First-principles data

At the hybrid DFT (HSE06) level, free carriers (electrons) in Ba₂TbSbO₆ (space group Fm3̄m) shows a highest power factor normalised by the relaxation time at 300 K with a Seebeck coefficient of magnitude no less than 100 microvolts per K of 2.5 ×10¹⁰ W/(m K² s) and a highest power factor normalised by the relaxation time at 600 K with a Seebeck coefficient of magnitude no less than 100 microvolts per K of 8.0 ×10¹⁰ W/(m K² s).

At the HSEsol level, B2 MnRh ((110) plane strained biaxially by +2.4%, remaining dimensions unchanged) shows a lowest zone-center optical phonon frequency (negative if imaginary) of 206.3 cm^-1.

At the DFT (r2SCAN) level, a pair made of a P vacancy defect and substitutional O on the P site in zinc-blende GaP (space group F4̄3m) (remark: the host may rearrange around O_P–v_P(+2); the host may rearrange around O_P–v_P(0); O_P–v_P can rearrange into a lower defect) shows a (2+/0) level relative to the valence band maximum of 0.41 eV.

At the r2SCAN shifted to the HSE06 gap level, SrCa2IrO6 (space group P21/c) shows a calculated E_onset − E_g of 0.10 eV, a photon energy hν at the 10 per micron onset of direct absorption of 2.42 eV, a direct contribution to the absorption coefficient at 589 nm of 0.00 per μm and a maximum theoretical PV efficiency for a 0.5-micrometer-thick absorber (direct absorption only) of 16.0 %.

At the vdW-DF3-opt2 level, HgCl (space group I4/mmm) shows a lattice parameter a of 4.460 Å and a cell parameter along the c axis of 11.015 Å. As measured, it has a = 4.46, c = 10.91 Å (HgCl type).

According to r2SCAN+U+rVV10, NH₄V(NH₃)O(PO₄) (space group P2₁) has a d_NN(N–H) of 1.02 Å, a d_NN(P–O) of 1.52 Å and a d_NN(V–O) of 1.60 Å.

According to r2SCAN+rVV10, Pt₂SnVSe₆ (space group P2₁/m) has a formation energy per atom of -0.58 eV atom⁻¹.

According to hybrid DFT (HSE06), substitutional Br on the Te site in pyrite-type MgTe₂ has a (1+/0) level relative to the valence band maximum of 0.20 eV, a (1+/0) level's depth below the conduction band minimum of 1.62 eV, a (0/1-) level relative to the valence band maximum of 0.88 eV and a (0/1-) level's depth below the conduction band minimum of 0.93 eV.

At the r2SCAN with HSE06 band edges level, substitutional N on the O site in LaCO (space group C2/m) shows a (3+/1-) level relative to the valence band maximum of 2.42 eV and a (3+/1-) level's depth below the conduction band minimum of 2.00 eV.

At the DFT (r2SCAN) level, Zr₂CoSi₂ (space group C2/m) (remark: metallic, and in good metals electrons carry most of the heat) shows a bulk/shear modulus ratio of 1.51, a longitudinal acoustic velocity of 6.99 km/s, a shear wave velocity of 4.15 km/s, a v_m of 4.60 km/s, a θ_D of 543 K and a κ_ph,min of 1.3 W m-1 K-1.

According to DFT (r2SCAN), In₂Al₅N₄As₃ (space group Cm) (using the In₂Ga₅N₄As₃ cell parameters) has a lowest zone-center optical phonon frequency (negative if imaginary) of 59.97 cm^-1.

According to hybrid DFT (HSE06), the (110) surface of Hg2SeTe (space group Pmn21) (8.0 Å film) has a calculated bandgap of 1.88 eV.

At the DFT-PBEsol level, the (101̄0) surface plane of Cs₂UI₆ (space group P3̄m1) (14.3 Å slab) (remark: doubtful) shows a density of states within about 0.2 eV of the Fermi energy of 1.270 states/eV per atom and a spin polarisation in the vicinity of the Fermi level of 100 %.

At the DFT (r2SCAN) level, CaAl12 (space group I4/mmm) shows a calculated bandgap of 0.00 eV.

At the DFT (r2SCAN) level, Li₂CoGeS₄ (space group Pc) shows a bulk modulus B_0 of 46 GPa.

According to r2SCAN+rVV10, C₁₄H₁₇BrCl₂N₂S (space group P1̄) has a number of electrons in occupied 2p states per C atom of 2.8, an occupied C 2p band centre relative to the VBM of -4.89 eV, a number of electrons in occupied 1s states per H atom of 0.6, an occupied H 1s band centre relative to the VBM of -5.27 eV, a number of electrons in occupied 2p states per N atom of 3.7 and an occupied N 2p band centre relative to the VBM of -6.40 eV.

According to DFT (r2SCAN), CaSc₂Ni₂ (space group P4/mbm) has an absolute value of eQV_zz/h at the scandium nucleus of 16.4 MHz, a highest-frequency Sc NQR line of 3.52 MHz, a main component V_zz of the EFG tensor at Ni of -3.69 ×10²¹ V/m², an asymmetry parameter of the electric field gradient at Ni of 0.98, an absolute value of eQV_zz/h at the nickel nucleus of 14.5 MHz and a highest-frequency Ni NQR line of 8.31 MHz.

At the DFT (r2SCAN) level, Sm₂SCl₄ (space group C2/c) shows a pressure coefficient dω/dp of the highest optical phonon of 7.8 cm-1/GPa, a mode Grüneisen parameter γ of the highest optical phonon of 1.34, a minimum mode Grüneisen parameter γ_min (ω ≥ 50 cm-1) of 0.9 and a bulk modulus of 52 GPa.

According to r2SCAN+U, PbFe3O(PO4)3 (space group P21/m) has a net spin moment of 0.25 μ_B/atom.

According to DFT (r2SCAN), the (010) surface plane of YAuIn₂ (space group Cmcm) has a vacuum work function of 4.31 eV.

At the DFT (r2SCAN) level, Na₂MnGaS₄ (space group I4̄) shows a d_NN(Ga–S) of 2.28 Å, a d_NN(Mn–S) of 2.29 Å and a d_NN(Na–S) of 2.74 Å.

According to DFT (r2SCAN), YCoZn₁₁ (space group C2/m) has an electronic density of states at the Fermi level N(E_F) of 0.36 per eV per atom.

According to DFT (r2SCAN), La₂Pt₄AgSi₃ (space group P4̄m2) has a product of resistivity and electron mean free path along the least favourable axis of 37.8 ×10⁻¹⁶ Ω m².

At the r2SCAN+rVV10 with HSE06 band edges level, substitutional N on the Se site in BaSb₂Se₄ (space group P2₁/c) (4e site at (0.4, 0.08, 0.4), most favorable growth conditions for the defect) (remark: further charges may be stable) shows a formation energy (E_F = E_g/2) of 2.32 eV.

According to DFT (r2SCAN), ordered SrGa₀.₂₅Al₀.₇₅ (space group Pmm2) has a bulk modulus B_0 of 31 GPa.

According to DFT (r2SCAN), MgPd4Sn5 (space group C2/m) has an electronic density of states at the Fermi level N(E_F) of 0.35 per eV per atom.

According to hybrid DFT (HSE06), ErPtBi (space group F4̄3m) ((001) biaxial strain, ε = -2%) has a net spin moment of 1.00 μ_B/atom.

According to DFT (r2SCAN), Ba₂Pt₃O₈ (space group R3̄m) has an average phonon frequency of the Ba atoms of 112 cm^-1, an average phonon frequency of the Pt atoms of 192 cm^-1 and an average phonon frequency of the O atoms of 464 cm^-1.

At the DFT-PBEsol level, Ba₂Zn₃CdO₆ (space group C2) shows a mean atomic volume of 13.8 Å³/atom.

At the HSE06 + SOC level, free carriers (electrons) in BaAsF (space group Cmcm) shows a 600 K Seebeck coefficient when doped to 1e+18 carriers per cubic centimeter of 0 μV K⁻¹, a 600 K Seebeck coefficient when doped to 1e+19 carriers per cubic centimeter of 0 μV K⁻¹, a 600 K Seebeck coefficient when doped to 1e+20 carriers per cubic centimeter of 0 μV K⁻¹ and a 600 K Seebeck coefficient when doped to 1e+21 carriers per cubic centimeter of 2 μV K⁻¹.

According to hybrid DFT (HSE06), MgSb2Te4 (space group R-3m) has a calculated bandgap of 0.94 eV.

At the hybrid DFT (HSE06) level, PdCu₄Sb (space group F4̄3m) (remark: without LO-TO splitting) shows a highest Γ-point phonon frequency of 311 cm^-1.